Ni<sub>2</sub>CoSn (space group F-43m, #216) was studied in PBE (remark: not the ground state), where its unit cell volume equals 209.5 Å³ and its number of atoms in the cell equals 16. Within PBEsol, Au<sub>2</sub>SnBi (space group P-6m2, #187) is found to have a unit cell volume (4 atoms) of 95.76 Å³. Within HSEsol, Cs<sub>2</sub>CuSbBr<sub>6</sub> (space group P3m1, #156) is found to have a unit cell volume of 367.3 Å³, a number of atoms in the cell of 10 and a volume per atom of 36.73 Å³. Within MACE-MPA-0 (machine-learned potential), Ba<sub>2</sub>SrSi<sub>6</sub>N<sub>2</sub>O<sub>12</sub> (space group P3, #143) is found to have a unit cell volume (23 atoms) of 321.8 Å³ and a volume per atom of 13.99 Å³. Zn3HgSe4 (space group Pmm2) was studied in r2SCAN, where its unit cell volume (8 atoms) equals 194.1 Å³. AuAlS<sub>2</sub> (space group R-3m, #166) was studied in PBEsol, where its unit cell volume (hexagonal axes, 12 atoms) equals 228.7 Å³ and its volume per atom equals 19.06 Å³. Within r2SCANh, KCs2BP2 (space group I4/mmm) is found to have a unit cell volume of 471.9 Å³ and a number of formula units Z of 2. Within HSE06, YCu (space group Pm-3m) is found to have a unit cell volume (Z = 1) of 42.60 Å³. Within PBE+U, CrAl<sub>2</sub>F<sub>9</sub> (space group P-3m1, #164) is found to have a unit cell volume (12 atoms) of 154.6 Å³. Within PBE, Pt<sub>3</sub>Rh<sub>5</sub> (space group I4/mmm, #139) is found to have a unit cell volume (16 atoms) of 234.1 Å³. Within SCAN+rVV10, BiI<sub>2</sub>Br (space group P1, #1) is found to have a unit cell volume of 325.4 Å³, a number of formula units Z of 2 and a volume per atom of 40.68 Å³. BiSbS2I2 (space group Pmn21) was studied in r2SCAN+D3(BJ), where its unit cell volume equals 367.7 Å³ and its number of atoms in the cell equals 12. Within r2SCAN+rVV10, SrPtSb-type BaPtAs is found to have a unit cell volume (3 atoms) of 76.95 Å³ and a volume per atom of 25.65 Å³. Within PBEsol, CdPbSe<sub>2</sub> (space group P-4m2, #115) is found to have a unit cell volume of 132.2 Å³ and a number of formula units Z of 1. Within r2SCAN, Nb2Co2Al (space group C2/m) is found to have a unit cell volume (Z = 2) of 142.5 Å³. Within SevenNet-l3i5 (machine-learned potential), Pb<sub>2</sub>ZrNbO<sub>6</sub> (space group P4/mmm, #123) is found to have a unit cell volume of 144.7 Å³, a number of formula units Z of 1 and a volume per atom of 14.47 Å³. Within r2SCAN+U, CeU<sub>2</sub>O<sub>7</sub> (space group Imm2, #44) is found to have a unit cell volume of 251.0 Å³ and a number of formula units Z of 2. ZnGaSnSb<sub>3</sub> (space group Imm2, #44) was studied in PBEsol, where its unit cell volume equals 363.5 Å³ and its number of atoms in the cell equals 12. ordered Sc<sub>0.875</sub>In<sub>0.125</sub>N (space group P4/mmm, #123) was studied in r2SCAN, where its unit cell volume equals 184.7 Å³ and its number of atoms in the cell equals 16. BaAg2Br8 (space group I422) was studied in SOGGA, where its unit cell volume (Z = 2) equals 673.6 Å³ and its volume per atom equals 30.62 Å³. Within PET-MAD-S 1.6 (machine-learned potential), InScN2 (space group P4/mmm) is found to have a unit cell volume of 47.93 Å³ and a number of formula units Z of 1. Co<sub>2</sub>AlSi (space group Fm-3m, #225) was studied in r2SCAN, where its unit cell volume equals 172.8 Å³, its number of formula units Z equals 4 and its volume per atom equals 10.80 Å³. Within vdW-DF-cx, Cr<sub>2</sub>SiO<sub>4</sub> (space group Fddd, #70) is found to have a unit cell volume (56 atoms) of 599.2 Å³. CoPtAl<sub>2</sub> (space group Pmc2<sub>1</sub>, #26) was studied in PBEsol, where its unit cell volume equals 107.8 Å³ and its number of atoms in the cell equals 8.